DFT results

Heusler Ni2ZrGa (space group Fm-3m), (111) surface, ending in half a plane of Ni over Zr and, on the other side, ending in half a plane of Ni over Ga | r²SCAN | mean surface energy 2.03 J/m² | mean tensile surface stress averaged over directions 3.3 N/m
monoclinic MgCoP$_4$O$_{12}$ (11$\bar{1}$) surface (space group C2/c), O termination above Mg, O, PO$_2$, O, O, P$_2$O (out of P$_2$O$_2$) and O and, on the other side, O (out of P$_2$O$_2$) termination above P, O, O, O and 2 O | r²SCAN+U | mean surface energy 0.75 J/m² | filled surface states above valence top 0.60 eV | empty surface states below conduction bottom 0.28 eV | mean tensile surface stress averaged over directions 0.7 N/m
CaIn (space group Pm-3m), (111) surface, ending in In over Ca and, on the other side, ending in Ca over In | r²SCAN | mean surface energy 0.85 J/m² | mean tensile surface stress averaged over directions 0.7 N/m
ErMg$_2$ Laves phase (0001) surface, a half-occupied layer of Er termination above Mg and, on the other side, a half-occupied layer of Er termination above 3 Mg | r²SCAN | mean surface energy 1.12 J/m² | mean tensile surface stress averaged over directions 0.5 N/m